DFT results

Compound & Space group & System & Theory & Remark & Substitutional energy [eV] \\
\hline
Ti3Se4 & P63/m & Ge substituting for Ti, 1 in 12 & rev-vdW-DF2 & doubtful: it includes the strain energy of another functional's geometry & 3.22 \\
Sc4Cu2GaAl & R-3m & Si substituting for Al, 1 in 4 & DFT (PBEsol) & - & -0.85 \\
MgFeBi2O6 & R3 & Sb substituting for Bi (site 2 of 2), 1 in 8 & r²SCAN+rVV10 & doubtful: it includes the strain energy of another functional's geometry & -1.32 \\
silver bismuth telluride (Ag$_3$BiTe$_4$) & C2/m & phosphorus substituting for tellurium (next to 4 Ag and 2 Bi), substituted fraction x = 1/12 & HSE06 hybrid DFT & doubtful: it includes the strain energy of another functional's geometry & 1.38 \\
HfZrAsP & P6$_3$mc & chlorine substituting for phosphorus, substituted fraction x = 1/8 & PET-OMAD-S (machine-learned potential) & - & 1.71 \\
niobium zinc aluminum carbide (Nb$_4$ZnAlC$_2$) & P$\bar{6}$m2 & zirconium substituting for niobium (site 1 of 2), substituted fraction x = 1/16 & HSE06 hybrid DFT & - & -0.33 \\
platinum boride (Pt$_2$B) & P6$_3$/mmc & silver substituting for platinum, substituted fraction x = 1/16 & r²SCAN+SOC & - & 0.54 \\
La-Ni-In compound La$_3$NiIn$_5$ & P31m & thallium substituting for indium (9-fold site), substituted fraction x = 1/15 & HSE06 hybrid DFT & - & 0.22 \\
face-centered cubic Zr & - & substitutional tungsten atom, substituted fraction x = 1/27 & PET-OMat-S (machine-learned potential) & - & 1.22 \\
radium indium phosphide (RaIn$_2$P$_2$) & P6$_3$/mmc & gallium substituting for indium, substituted fraction x = 1/12 & DFT (PBEsol) & doubtful & 0.05 \\
cadmium antimonide (CdSb$_2$) & I4$_1$22 & tellurium substituting for antimony, substituted fraction x = 1/16 & PET-OMat-S (machine-learned potential) & - & -0.09 \\
wurtz-kesterite Ag$_2$FeSiS$_4$ & - & indium substituting for silicon, substituted fraction x = 1/4 & DFT (PBEsol) & - & 0.64 \\
CrFeRh14 & P4/mmm & Ru substituting for Rh (site 2 of 5), 1 in 28 & DFT (PBEsol) & - & 0.15 \\
Hg$_2$SnSiAs$_4$ & I$\bar{4}$ & aluminum substituting for mercury (site 2 of 2), substituted fraction x = 1/8 & r²SCAN+rVV10 & - & -0.30 \\
Hf-Ti-Al compound Hf$_3$TiAl$_8$ & R3m & niobium substituting for hafnium (next to 12 Al, 1 Hf and 3 Ti), substituted fraction x = 1/12 & HSE06 hybrid DFT & - & 0.60 \\
hafnium germanide (Hf$_3$Ge$_2$) & P4/mbm & vanadium substituting for germanium, substituted fraction x = 1/12 & DFT (PBEsol) & - & 2.73 \\
magnesium zinc sulfide (MgZn$_3$S$_4$) & P$\bar{4}$3m & arsenic substituting for sulfur, substituted fraction x = 1/16 & r2SCAN meta-GGA & - & 2.94 \\
post-perovskite MgGeO$_3$ & Cmcm & gold substituting for germanium, substituted fraction x = 1/6 & r2SCAN meta-GGA & - & 6.48 \\
Bi3Se4 & R-3m & P substituting for Se (6-fold site), 1 in 16 & HSE06+D3(BJ) & - & 0.44 \\
Al5NAs3Sb & Cm & Si substituting for As (site 1 of 3), 1 in 18 & MACE-MPA-0 (machine-learned potential) & - & 1.65 \\
Ti5Si3 & P63/mcm & Na substituting for Si, 1 in 12 & DFT (PBEsol) & - & 5.84 \\
Hf4CuSi & P4/mcc & Y substituting for Hf, 1 in 16 & PET-OMat-S (machine-learned potential) & - & 0.64 \\
RaBiO2I & Cmcm & Se substituting for I, 1 in 8 & SOGGA & doubtful: it includes the strain energy of another functional's geometry & 2.49 \\
Cd$_4$Hg$_2$SeTe$_5$ & P3m1 & arsenic substituting for tellurium (site 5 of 5), substituted fraction x = 1/15 & r²SCAN+D4 & - & 1.10 \\
europium lanthanum iodide (EuLaI$_4$) & C2/c & chlorine substituting for iodine (site 2 of 2), substituted fraction x = 1/16 & DFT (PBEsol) & - & -0.76 \\
Zr$_4$CN$_3$ & P$\bar{1}$ & boron substituting for carbon, substituted fraction x = 1/4 & r2SCAN meta-GGA & - & 0.97 \\
Ag$_3$SbTe$_4$ & Pmn2$_1$ & silicon substituting for antimony, substituted fraction x = 1/4 & DFT (PBEsol) & - & -0.50 \\
α-WP$_2$ & - & silver substituting for tungsten, substituted fraction x = 1/12 & HSE06 hybrid DFT & - & 3.82 \\
bridgmanite (MgSiO3) & Pnma & Pt substituting for Mg, 1 in 8 & r2SCAN meta-GGA & - & 9.28 \\
strontium copper oxide (Sr$_2$Cu$_3$O$_5$) & Cmmm & calcium substituting for strontium, substituted fraction x = 1/8 & MACE-MPA-0 (machine-learned potential) & - & -0.10 \\
lanthanum yttrium antimonide (La$_5$Y$_3$Sb$_8$) & R$\bar{3}$m & scandium substituting for yttrium, substituted fraction x = 1/6 & MACE-MPA-0+D3(BJ) (machine-learned potential) & - & 0.70 \\
Ru-Fe-Ir compound RuFeIr$_6$ & P4/mmm & osmium substituting for iron, substituted fraction x = 1/4 & r2SCAN meta-GGA & - & 0.17 \\